Computed values

Zr5Sn3O (P6_3/mcm) / r²SCAN / interband contribution to ε2 at 0.5 eV: 51 / interband contribution to ε2 at 0.75 eV: 30 / interband contribution to ε2 at 1 eV: 21 / interband contribution to ε2 at 1.25 eV: 19 / interband contribution to ε2 at 1.5 eV: 18 / interband contribution to ε2 at 2 eV: 20
Ba3Pd2Au3 (Cmcm) / r²SCAN / interband contribution to ε2 at 0.5 eV: 46 / interband contribution to ε2 at 0.75 eV: 29 / interband contribution to ε2 at 1 eV: 18 / interband contribution to ε2 at 1.25 eV: 14 / interband contribution to ε2 at 1.5 eV: 13 / interband contribution to ε2 at 2 eV: 9.7
V2CS2 (R-3m) / r2SCAN+rVV10 / interband contribution to ε2 at 0.5 eV: 13 / interband contribution to ε2 at 0.75 eV: 23 / interband contribution to ε2 at 1 eV: 14 / interband contribution to ε2 at 1.25 eV: 6.8 / interband contribution to ε2 at 1.5 eV: 12 / interband contribution to ε2 at 2 eV: 18
MgCu5In2 (P4/mmm) / r²SCAN / interband contribution to ε2 at 0.5 eV: 34 / interband contribution to ε2 at 0.75 eV: 11 / interband contribution to ε2 at 1 eV: 4.6 / interband contribution to ε2 at 1.25 eV: 2.3 / interband contribution to ε2 at 1.5 eV: 1.6 / interband contribution to ε2 at 2 eV: 12
Sr2Mg4InGe3 (P-4m2) / r²SCAN / interband contribution to ε2 at 0.5 eV: 10 / interband contribution to ε2 at 0.75 eV: 11 / interband contribution to ε2 at 1 eV: 10 / interband contribution to ε2 at 1.25 eV: 12 / interband contribution to ε2 at 1.5 eV: 11 / interband contribution to ε2 at 2 eV: 12
Zr4Bi3 (I-43d) / r²SCAN / interband contribution to ε2 at 3 eV: 12 / interband contribution to ε2 at 5 eV: 12
Hf4MoS (C2/m) / r²SCAN / interband contribution to ε2 at 0.5 eV: 27 / interband contribution to ε2 at 0.75 eV: 26 / interband contribution to ε2 at 1 eV: 28 / interband contribution to ε2 at 1.25 eV: 28 / interband contribution to ε2 at 1.5 eV: 26 / interband contribution to ε2 at 2 eV: 24
MgAg2Ga3 (Pmc2_1) / r²SCAN / interband contribution to ε2 at 3 eV: 10 / interband contribution to ε2 at 5 eV: 2.6
Ca3PtSn5 (P-62m) / r²SCAN / interband contribution to ε2 at 0.5 eV: 43 / interband contribution to ε2 at 0.75 eV: 28 / interband contribution to ε2 at 1 eV: 21 / interband contribution to ε2 at 1.25 eV: 29 / interband contribution to ε2 at 1.5 eV: 27 / interband contribution to ε2 at 2 eV: 22
CeZn11 (I4_1/amd) / r²SCAN / interband contribution to ε2 at 3 eV: 20 / interband contribution to ε2 at 5 eV: 5.0
TiNb5Pt2 (P-4m2) / r²SCAN / interband contribution to ε2 at 0.5 eV: 122 / interband contribution to ε2 at 0.75 eV: 79 / interband contribution to ε2 at 1 eV: 59 / interband contribution to ε2 at 1.25 eV: 55 / interband contribution to ε2 at 1.5 eV: 46 / interband contribution to ε2 at 2 eV: 37
La4Ru2Zn3 (C2/m) / r²SCAN / interband contribution to ε2 at 0.5 eV: 59 / interband contribution to ε2 at 0.75 eV: 39 / interband contribution to ε2 at 1 eV: 29 / interband contribution to ε2 at 1.25 eV: 25 / interband contribution to ε2 at 1.5 eV: 21 / interband contribution to ε2 at 2 eV: 19
Hf3CuN (Cmcm) / r²SCAN / interband contribution to ε2 at 3 eV: 8.7 / interband contribution to ε2 at 5 eV: 7.6
CuS2 (copper disulfide) (R-3m) / r²SCAN / interband contribution to ε2 at 0.5 eV: 11 / interband contribution to ε2 at 0.75 eV: 9.2 / interband contribution to ε2 at 1 eV: 7.7 / interband contribution to ε2 at 1.25 eV: 11 / interband contribution to ε2 at 1.5 eV: 6.9 / interband contribution to ε2 at 2 eV: 2.3
Hf3TaN2 (Cmcm) / r²SCAN / interband contribution to ε2 at 0.5 eV: 35 / interband contribution to ε2 at 0.75 eV: 26 / interband contribution to ε2 at 1 eV: 24 / interband contribution to ε2 at 1.25 eV: 17 / interband contribution to ε2 at 1.5 eV: 15 / interband contribution to ε2 at 2 eV: 13
Cu2AsTe4 (P-42m) / r2SCAN+rVV10 / interband contribution to ε2 at 3 eV: 7.5 / interband contribution to ε2 at 5 eV: 8.6
Y6Sb2TeSe3 (C2/m) / r2SCAN+rVV10 / interband contribution to ε2 at 0.5 eV: 49 / interband contribution to ε2 at 0.75 eV: 22 / interband contribution to ε2 at 1 eV: 13 / interband contribution to ε2 at 1.25 eV: 7.0 / interband contribution to ε2 at 1.5 eV: 5.0 / interband contribution to ε2 at 2 eV: 4.5
ScPd2Au6 (C2/m) / r²SCAN / interband contribution to ε2 at 3 eV: 14 / interband contribution to ε2 at 5 eV: 5.8
Sc2BiSe (R-3m) / r²SCAN / interband contribution to ε2 at 0.5 eV: 16 / interband contribution to ε2 at 0.75 eV: 9.8 / interband contribution to ε2 at 1 eV: 19 / interband contribution to ε2 at 1.25 eV: 14 / interband contribution to ε2 at 1.5 eV: 12 / interband contribution to ε2 at 2 eV: 11
Sc3Zr3TaN8 (R-3m) / r²SCAN / interband contribution to ε2 at 0.5 eV: 3.7 / interband contribution to ε2 at 0.75 eV: 1.1 / interband contribution to ε2 at 1 eV: 1.4 / interband contribution to ε2 at 1.25 eV: 4.1 / interband contribution to ε2 at 1.5 eV: 1.7 / interband contribution to ε2 at 2 eV: 0.61
Au5Zn4Sn (P4/mmm) / r²SCAN / interband contribution to ε2 at 0.5 eV: 89 / interband contribution to ε2 at 0.75 eV: 84 / interband contribution to ε2 at 1 eV: 65 / interband contribution to ε2 at 1.25 eV: 48 / interband contribution to ε2 at 1.5 eV: 34 / interband contribution to ε2 at 2 eV: 22
LaCuAgSi2 (I-4m2) / r²SCAN / interband contribution to ε2 at 0.5 eV: 4.7 / interband contribution to ε2 at 0.75 eV: 23 / interband contribution to ε2 at 1 eV: 26 / interband contribution to ε2 at 1.25 eV: 22 / interband contribution to ε2 at 1.5 eV: 16 / interband contribution to ε2 at 2 eV: 15
rock-salt yttrium arsenide (Fm-3m) / r²SCAN / interband contribution to ε2 at 3 eV: 9.5 / interband contribution to ε2 at 5 eV: 9.4
ThRu3C (Pm-3m) / r²SCAN / interband contribution to ε2 at 3 eV: 20 / interband contribution to ε2 at 5 eV: 19